DFT results

## B2 RuTi
SevenNet-l3i5 (machine-learned potential) results
remark: without LO-TO splitting
top optical phonon: 153 cm⁻¹

## FeBaGeO$_{6}$ (space group P312)
SevenNet-l3i5 (machine-learned potential) results
remark: without LO-TO splitting
top optical phonon: 570 cm⁻¹

## As2S3 (space group Pnma)
r²SCAN+rVV10 results
remark: has imaginary modes; without LO-TO splitting
top optical phonon: 401 cm⁻¹

## Ca$_{4}$TeSeF$_{4}$ (space group Cmmm), +3% (001) biaxial strain
HSE06 results
remark: without LO-TO splitting
top optical phonon: 373 cm⁻¹

## MgAc$_{2}$O$_{4}$ (space group I4/mmm)
r²SCAN results
remark: without LO-TO splitting
top optical phonon: 666 cm⁻¹

## ZnCdSSe (space group P3m1), -2.4% (0001) biaxial strain
Stillinger-Weber (force field) results
remark: without LO-TO splitting
top optical phonon: 435 cm⁻¹

## D019 SnNi$_{3}$, +1.6% (0001) biaxial strain
LDA results
remark: without LO-TO splitting
top optical phonon: 286 cm⁻¹

## MgSrBa$_{2}$S$_{4}$ (space group P2/m)
r²SCAN results
remark: without LO-TO splitting
top optical phonon: 270 cm⁻¹

## GaPdBa (space group P4/nmm)
GGA-PBEsol results
remark: without LO-TO splitting
top optical phonon: 183 cm⁻¹

## AlIn$_{4}$N$_{5}$ (space group R3m)
MACE-MPA-0 (machine-learned potential) results
remark: without LO-TO splitting
top optical phonon: 719 cm⁻¹

## Rb$_{2}$I$_{3}$BrF$_{2}$ (space group I4mm)
GGA-PBEsol results
remark: without LO-TO splitting
top optical phonon: 299 cm⁻¹

## AlAgS$_{2}$ (space group P3m1), ε$_{biax}$ = +1% in the (10$\bar{1}$0) plane, all other strains zero
r²SCAN results
remark: without LO-TO splitting
top optical phonon: 436 cm⁻¹